DFT results

Crystal & Symmetry & Method & Remark & Result \\
\hline
dipalladium silicide & P$\bar{6}$2m, #189 & rev-vdW-DF2 & - & cell volume (9 atoms) 129.3 Å³ \\
Pu$_2$Zn$_3$Pd & R$\bar{3}$m, #166 & DFT-PBEsol & not the ground state & cell volume V (hexagonal axes) 321.1 Å³; number of atoms in the cell 18 \\
Cd$_2$TaN$_3$ & C2/m, #12 & SevenNet-0 (machine-learned potential) & - & conventional cell volume (Z = 4) 310.9 Å³; volume per atom 12.95 Å³ \\
TlCa$_2$BiO$_6$ & P2$_1$/c, #14 & DFT-r2SCAN & - & unit cell volume (Z = 2) 275.0 Å³ \\
Cs$_2$AuSbCl$_6$ & P4/mmm, #123 & PET-OMAD-S (machine-learned potential) & - & unit cell volume (Z = 1) 303.2 Å³ \\
Co2Cu2Al & I4/mmm & DFT (LDA) & - & volume of the conventional unit cell 107.4 Å³; number of atoms in the cell 10 \\
Sc$_4$CoRu$_2$Ga & R$\bar{3}$m, #166 & DFT-r2SCAN & - & unit cell volume (hexagonal axes) 400.6 Å³; number of formula units Z 3 \\
Ti$_2$GaAl$_3$ & R$\bar{3}$m, #166 & DFT-HSE06 & - & unit cell volume (hexagonal axes) 280.6 Å³; number of formula units Z 3; volume per atom 15.59 Å³ \\
La$_3$MnFeSe$_7$ & P6$_3$, #173 & DFT-r2SCAN & - & cell volume (Z = 2) 619.9 Å³ \\
silver aluminum diselenide & P$\bar{4}$m2, #115 & DFT-r2SCAN & - & cell volume 98.16 Å³; number of formula units Z 1 \\
Zr$_4$AuAg & P4/mmm, #123 & DFT-PBEsol & - & cell volume V (6 atoms) 123.2 Å³; volume per atom 20.54 Å³ \\
Au$_4$Si & I$\bar{4}$2m, #121 & PET-OMat-S (machine-learned potential) & - & cell volume (Z = 2) 184.8 Å³; volume per atom 18.48 Å³ \\
ordered Sr$_{0.5}$Ca$_{0.5}$SnO$_3$ & P4/mmm, #123 & SevenNet-l3i5+D3(BJ) (machine-learned potential) & - & volume of the conventional unit cell 134.2 Å³; number of atoms in the cell 10 \\
KCd$_2$InSe$_2$S$_2$ & Fmm2, #42 & HISS & - & conventional cell volume (Z = 4) 924.5 Å³; volume per atom 28.89 Å³ \\
beta-strontium hafnium sulfide & - & DFT-r2SCAN & - & cell volume V 465.6 Å³; number of formula units Z 4 \\
AgGaOSe & Pm, #6 & DFT-PBE & - & unit cell volume 158.8 Å³; number of formula units Z 2; volume per atom 19.85 Å³ \\
TlAlS2 & C2/c & r2SCAN+rVV10 & - & cell volume 1569 Å³; number of formula units Z 16; volume per atom 24.51 Å³ \\
Al$_2$GaTe$_3$ & C2/m, #12 & r2SCAN+D3(BJ) & - & conventional cell volume (Z = 4) 747.1 Å³; volume per atom 31.13 Å³ \\
SrPd$_5$ & P6/mmm, #191 & SevenNet-l3i5 (machine-learned potential) & - & unit cell volume (6 atoms) 115.3 Å³ \\
GaAl$_2$PAs$_2$ & P3m1, #156 & DFT-r2SCAN & - & unit-cell volume 132.7 Å³; number of formula units Z 1; volume per atom 22.11 Å³ \\
copper zinc silicon selenide & P1, #1 & DFT-r2SCAN & - & volume of the conventional unit cell (Z = 2) 338.6 Å³ \\
Mg$_2$AlSi$_2$N$_5$ & P2$_1$, #4 & DFT-r2SCAN & - & unit-cell volume (Z = 2) 211.6 Å³ \\
MgB4O7 & Ama2 & r2SCAN+rVV10 & - & unit cell volume 363.8 Å³; number of atoms in the cell 48 \\
MgCu$_2$ & Fd$\bar{3}$m, #227 & PBE+D3 & - & unit cell volume 330.0 Å³; number of atoms in the cell 24; volume per atom 13.75 Å³ \\
monoclinic copper difluoride & - & DFT-r2SCAN & - & unit cell volume (Z = 2) 68.88 Å³; volume per atom 11.48 Å³ \\
ordered LiSe$_{0.75}$S$_{0.25}$ & P3m1, #156 & DFT (LDA) & - & cell volume 138.7 Å³; number of atoms in the cell 8 \\
ilmenite sodium metaniobate & - & DFT-PBEsol & - & unit-cell volume (hexagonal axes, Z = 6) 384.0 Å³ \\
Mo2RuAl & P4mm & DFT-r2SCAN & - & conventional cell volume (Z = 1) 59.02 Å³; volume per atom 14.75 Å³ \\
KBiP2S6 & P2_1 & r2SCAN+rVV10 & - & unit cell volume 478.4 Å³; number of formula units Z 2 \\
Na2CdSnS4 & I-4 & SCAN+rVV10 & - & unit cell volume (Z = 2) 412.8 Å³; volume per atom 25.80 Å³ \\
β-Sn & I41/amd & DFT-r2SCAN & - & cell volume V 110.4 Å³; number of atoms in the cell 4 \\
MgScHf & P4/nmm, #129 & HISS & - & unit cell volume 140.5 Å³; number of formula units Z 2 \\